Computed values

HSEsol gives ZnHgSi$_2$As$_4$ in #7 a unit cell volume of 355.0 Å³ and a number of formula units Z of 2.
r2SCAN predicts that SnY$_2$S$_4$ in #12 has a unit cell volume (Z = 2) of 371.7 Å³.
r2SCAN+rVV10 gives GaZnLaSrSbAsO$_2$ in #160 a unit cell volume (hexagonal axes, 24 atoms) of 521.0 Å³ and a volume per atom of 21.71 Å³.
r2SCAN predicts that Sc4CoPd3Sb4 in P-43m has a unit cell volume (12 atoms) of 247.4 Å³ and a volume per atom of 20.62 Å³.
PBE+U predicts that SmNiO3 in Pnma has a unit cell volume (Z = 4) of 227.2 Å³.
HSE06+D3 predicts that GaSiSe$_3$ in #148 has a unit cell volume (hexagonal axes) of 648.9 Å³ and a number of formula units Z of 6.
LAK gives Cd$_2$SrN$_2$ in #164 a unit cell volume of 86.92 Å³ and a number of atoms in the cell of 5.
r2SCAN predicts that γ-erbium disilicate has a unit cell volume (22 atoms) of 276.8 Å³ and a volume per atom of 12.58 Å³.
r2SCAN gives ScAsS in #11 a unit cell volume of 133.3 Å³, a number of formula units Z of 2 and a volume per atom of 22.22 Å³.
PET-OMat-S (machine-learned potential) predicts that Ni$_6$FeMn in #123 has a unit cell volume of 89.21 Å³ and a number of atoms in the cell of 8.
r2SCAN+SOC gives CuCaSb in #194 a unit cell volume (6 atoms) of 140.1 Å³.
LDA predicts that bismuth telluroiodide in #156 has a unit cell volume of 108.4 Å³, a number of atoms in the cell of 3 and a volume per atom of 36.12 Å³.